DFT results

* Zn2Sn2AsBi3 (C2): r²SCAN unit cell volume (Z = 2) 513.1 Å³
* K4SeS (R-3m): r²SCAN volume of the conventional unit cell (hexagonal axes) 644.2 Å³, number of formula units Z 3
* Zn2InSb5 (Cm): r²SCAN+rVV10 volume of the conventional unit cell (16 atoms) 424.3 Å³, volume per atom 26.52 Å³
* hexagonal Laves phase TaCr2: PET-OMat-S (machine-learned potential) unit cell volume 166.6 Å³, number of formula units Z 4, volume per atom 13.88 Å³
* TiBiAl2O6 (R3): GGA-PBEsol volume of the conventional unit cell (hexagonal axes) 309.1 Å³, number of atoms in the cell 30
* Hf4WN4 (I4/m): GGA-PBEsol unit cell volume (Z = 2) 215.9 Å³, volume per atom 11.99 Å³
* Zr3B4N (R-3m): GGA-PBEsol unit cell volume (hexagonal axes) 252.7 Å³, number of formula units Z 3
* Cs2CuCl4 (I4/mmm): SevenNet-l3i5 (machine-learned potential) volume of the conventional unit cell 434.6 Å³, number of formula units Z 2
* Ba2Ag2S2Se (C2/m): GGA-PBEsol cell volume (14 atoms) 381.4 Å³, volume per atom 27.24 Å³
* CaSc2Ir3 (P4/mmm): vdW-DF volume of the conventional unit cell 110.5 Å³, number of atoms in the cell 6
* Ag3Cu7 (Pmmm): PET-OMAD-S (machine-learned potential) cell volume (Z = 1) 129.5 Å³
* TiMo4Cr3N8 (P3m1): MACE-MPA-0 (machine-learned potential) cell volume (16 atoms) 150.8 Å³
* Ti4Zn2O (C2/m): GGA-PBEsol unit cell volume (Z = 2) 193.5 Å³
* zinc-blende GaAs (F-43m): LAK volume of the unit cell (Z = 4) 191.0 Å³
* InAlAsSb (R3m): PET-OMAD-S (machine-learned potential) unit cell volume (hexagonal axes) 341.1 Å³, number of formula units Z 3, volume per atom 28.42 Å³
* cubic ZnIn2S4 (Fd-3m): GGA-PBEsol cell volume (Z = 8) 1183 Å³
* EuTiSbO6 (P312): r²SCAN unit-cell volume (Z = 1) 116.2 Å³
* RbCaBi (P4/nmm): r²SCAN+rVV10 volume of the unit cell 252.2 Å³, number of formula units Z 2
* Al2S2Te (I41md): r²SCAN (remark: doubtful: two programs disagree under PBEsol) unit-cell volume (Z = 4) 515.3 Å³
* GaInY2As4 (P4/mmm): GGA-PBEsol conventional cell volume 183.8 Å³, number of formula units Z 1
* Li3Hg2In3S8 (P-4): vdW-DF2 unit cell volume 407.4 Å³, number of atoms in the cell 16
* Sr2ZrRuO6 (I4/m): revPBE volume of the conventional unit cell (Z = 2) 271.6 Å³
* ordered Ge0.75Si0.25 (P3m1): GGA-PBEsol cell volume 88.59 Å³, number of atoms in the cell 4
* YRhTiO5 (Cmc21): r²SCAN conventional cell volume (32 atoms) 415.7 Å³, volume per atom 12.99 Å³
* Y2AlB2 (Cmmm): r²SCAN unit cell volume (Z = 2) 164.9 Å³
* SiC (Amm2): Tersoff (force field) unit-cell volume (16 atoms) 173.1 Å³, volume per atom 10.82 Å³
* UNiSi2 (Cmcm): r²SCAN unit-cell volume (16 atoms) 262.4 Å³
* Ca2AlTaO6 (R-3): GGA-PBEsol unit cell volume (hexagonal axes, 30 atoms) 331.5 Å³
* InGaSe3 (Cc): r²SCAN+D3(BJ)-ATM volume of the conventional unit cell 539.0 Å³, number of atoms in the cell 20
* CdAlInGeSbAs3 (P1): GGA-PBEsol unit cell volume 212.5 Å³, number of formula units Z 1
* LaBO3 (Pnma): HSE volume of the unit cell 247.4 Å³, number of atoms in the cell 20
* Sc3Y2AlN6 (C2): GGA-PBE volume of the unit cell 293.9 Å³, number of formula units Z 2